Computed values

Task: estimate the SG4 result for a (11-20)-oriented surface of AsGaSZn (space group R3m) (t_film = 13.7 Å).
Answer: surface electron affinity 3.75 eV

Task: estimate the r²SCAN+rVV10 result for spinel Al2HgS4.
Answer: ρ_calc 4.68 g/cm^3, energy relative to the most stable decomposition products -17 meV per atom and cohesive energy (E_coh) 3.91 eV atom⁻¹
In the lab, Al2HgS4 (Fd-3m) shows a density of 4.68 g/cm³ (spinel, metastable high-pressure phase, X-ray density).

Q: What does DFT-r2SCAN give for Cu2Nb (space group P6/mmm)?
A: The Debye temperature from elastic constants is 437.1 K.

Task: estimate the DFT-r2SCAN result for Ba4ErO12Ru3 (space group Cm).
Answer: DOS effective mass m_d* of the conduction band 7.2 m₀, effective DOS N_c (T = 300 K) 4.9e+20 cm⁻³, energy separation to the next conduction band of the same spin 0.04 eV, hole effective mass m_p* 20 m₀, hole DOS mass m_dh 9.2 m₀ and effective density of states in the valence band at 300 K 7e+20 cm⁻³

Q: What does r²SCAN+rVV10 give for Cl2F2U (space group C2/m)?
A: The energy above the ground-state hull is 66 meV per atom, the cohesive energy (E_coh) is 5.13 eV atom⁻¹, the ρ_calc is 5.26 g/cm^3 and the energy of formation including the spin-orbit interaction is -3.049 eV atom⁻¹.

Task: estimate the DFT-r2SCAN result for La2Ni3RhSb4 (space group P-4m2).
Answer: rhodium 4d occupation number per atom 8.5, mean energy of the filled rhodium 4d states measured from the Fermi level -2.43 eV, antimony 5s occupation number per atom 1.6, mean energy of the filled antimony 5s states measured from the Fermi level -10.04 eV, antimony 5p occupation number per atom 3.5 and mean energy of the filled antimony 5p states measured from the Fermi level -3.76 eV

Q: What does r²SCAN with HSE06 band edges give for a H interstitial defect in CuHfInS4 (space group Imma) (at the chemical potential limit most favorable to the defect)?
A: The formation energy at the VBM for charge state +1 is 0.50 eV and the formation energy at the VBM for charge state -1 is 2.80 eV.

Q: What does DFT-r2SCAN give for LaN2Ta (space group Pnma) (remark: metallic, and in good metals electrons carry most of the heat)?
A: The Pugh's ductility index (B/G) is 1.73, the v_l is 5.99 km s⁻¹, the shear-wave speed c_s is 3.42 km s⁻¹, the average sound speed v_avg is 3.80 km s⁻¹, the Θ_D is 469 K and the lower limit of lattice thermal conductivity is 1.2 W/(m·K).

Q: What does r²SCAN+rVV10 give for As3AuBa2 (space group Fmmm)?
A: The absorptive part ε_2 of the interband dielectric function averaged from 800 to 2500 nm is 8.9.

Q: What does DFT-r2SCAN give for SrAuSn2Ge (space group I4mm)?
A: The near-Fermi-level density of states (DOS, window half-width ≈ 0.2 eV) is 0.235 states/eV per atom.

Q: What does r²SCAN+rVV10 give for AgBa2Cu3Sb4 (space group P-4m2)?
A: The N(E_F) is 0.33 per eV per atom.

Task: estimate the r²SCAN shifted to the HSE06 gap + spin-orbit coupling result for LuNaPo2 (space group R-3m).
Answer: calculated absorption onset relative to the band gap 0.60 eV, E_onset (direct absorption, α = 10/μm) 1.80 eV, direct absorption coefficient at 589 nm 28 per μm and photovoltaic efficiency limit of a 0.5 μm film from direct optical transitions 15.5 %

Task: estimate the DFT-r2SCAN result for AlIr2O12Sr6 (space group C2/m).
Answer: mean atoms-in-molecules (AIM) basin volume for Sr 16.2 Å^3, mean atoms-in-molecules (AIM) basin volume for Al 3.2 Å^3, mean atoms-in-molecules (AIM) basin volume for Ir 11.1 Å^3 and mean atoms-in-molecules (AIM) basin volume for O 13.3 Å^3

Task: estimate the DFT-r2SCAN result for BaPd2Si (space group R-3m).
Answer: volume 22.6 Å³/atom

Q: What does DD-RSH-CAM give for F on S's site in Ag2HgGeTe2S2 (space group C2)?
A: The (+1/0) CTL above the VBM is 1.01 eV and the (+1/0) CTL below the CBM is 0.00 eV.

Q: What does RPA+ on HSE06's orbitals give for Pd(i) migration in α-quartz germanium oxide (q = +2) (remark: this method missed its lab check)?
A: The ΔE_m ([0 0 1] direction) is 0.90 eV.

Q: What does DFT-HSE06 give for a substitutional F impurity at the O site in strontium metasilicate (SrSiO3) (space group Pm-3m) (remark: further charges may be stable)?
A: The (+1/0) CTL above the VBM is 4.70 eV and the (+1/0) CTL below the CBM is 0.01 eV.

Task: estimate the DFT-r2SCAN result for Bi2Pd5Pt (space group Pbam).
Answer: principal EFG component V_zz at the Bi site 1.12 ×10²¹ V/m², unsigned quadrupole coupling constant (QCC) of Bi 11.4 MHz and position of the highest-frequency peak in the bismuth NQR spectrum 1.90 MHz

Task: estimate the DFT-r2SCAN result for MnRuIr2 (space group I4/mmm).
Answer: net spin moment 0.00 μB per atom

Q: What does DFT-r2SCAN give for AsF6HK2 (space group P1)?
A: The energy above the ground-state hull is 29 meV per atom, the cohesive energy (E_coh) is 3.70 eV atom⁻¹ and the ρ_calc is 2.59 g/cm^3.

Task: estimate the r²SCAN+rVV10 result for YInGeS4 (space group P21).
Answer: Pugh's ductility index (B/G) 1.63, v_l 3.63 km s⁻¹, shear-wave speed c_s 2.11 km s⁻¹, average sound speed v_avg 2.34 km s⁻¹, Θ_D 240 K and lower limit of lattice thermal conductivity 0.52 W/(m·K)

Task: estimate the DFT-r2SCAN result for Al3Os2 (space group I4/mmm) (remark: metallic, and in good metals electrons carry most of the heat).
Answer: electronic thermal conductivity from the Wiedemann–Franz law at 300 K 55 W/(m·K), Pugh's ductility index (B/G) 1.68, v_l 5.93 km s⁻¹, shear-wave speed c_s 3.42 km s⁻¹, average sound speed v_avg 3.79 km s⁻¹, Θ_D 473 K and lower limit of lattice thermal conductivity 1.2 W/(m·K)

Task: estimate the DFT-r2SCAN result for Ba2YCu5S6 (space group C2/m).
Answer: C46 0.7 GPa

Task: estimate the r²SCAN+U result for Li4NiCo3(PO4)4 (space group Pm).
Answer: Curie temp. 24 K, T_MFA 34 K, Weiss constant θ -31 K and bandwidth of the spin-wave dispersion 8.9 meV

Task: estimate the r²SCAN+rVV10 result for ordered Mg0.25Hg0.75Te (space group Pmn21).
Answer: mercury 5d occupation number per atom 10, band center ε_5d − E_VBM of occupied Hg states -6.82 eV, tellurium 5s occupation number per atom 1.9, band center ε_5s − E_VBM of occupied Te states -11.07 eV, tellurium 5p occupation number per atom 5.0 and band center ε_5p − E_VBM of occupied Te states -2.18 eV

Q: What does DFT-r2SCAN give for calcium nitride bromide (Ca2NBr) (space group R-3m)?
A: The nitrogen 2p occupation number per atom is 4.9, the band center ε_2p − E_VBM of occupied N states is -0.37 eV, the bromine 4p occupation number per atom is 5.7 and the band center ε_4p − E_VBM of occupied Br states is -3.91 eV.

Task: estimate the r²SCAN + spin-orbit coupling result for Cs2PS5 (space group P-1).
Answer: spin-orbit-induced spin splitting in the valence band 0.00 meV, VB spin-splitting coefficient α 0.00 eV Å, magnitude of the conduction-band spin splitting 0.00 meV and spin-splitting strength α in the conduction band 0.00 eV Å

Task: estimate the r²SCAN+rVV10 with HSE06 band edges result for a substitutional Te impurity at the I site in rhombohedral antimony(III) iodide (space group R-3) (remark: further charges may be stable).
Answer: zero-phonon transition energy for electron capture by the q = 0 defect 1.88 eV, lattice relaxation energy for electron capture by the 0 charge state 0.45 eV, mean energy of the phonons coupled to electron capture by a center of charge 0 16 meV, lower-bound Huang-Rhys factor for capture of an electron by the defect with charge 0 28.6, configuration-coordinate crossing-point barrier for electron capture by the 0 charge state 1.13 eV and PL band maximum ħω_max for radiative capture of a CBM electron in charge state 0 1.43 eV

Q: What does DFT-PBEsol give for a substitutional Ag impurity at the Na site in KNaO5SmTa (space group P4/nmm) (substituted fraction x = 1/4)?
A: The total spin magnetic moment of the cell is 20 μB and the largest on-site spin moment is 5.000 μB.

Task: estimate the r²SCAN+U result for K2O8V3 (space group P4bm).
Answer: effective density of states in the valence band at 300 K 3.9e+20 cm⁻³, spacing between the uppermost valence band and the next one of like spin 0.00 eV and magnitude of the VBM offset between spin channels 2.09 eV

Task: estimate the DFT-r2SCAN result for CoSiZn2 (space group P63/mmc).
Answer: calculated E_gap 0.00 eV

Task: estimate the LAK result for zincblende gallium(III) antimonide (+1.6% (111) biaxial strain).
Answer: strain energy 5.632 meV per atom and average in-plane stress (σ_xx + σ_yy)/2 (tensile > 0) 1.682 GPa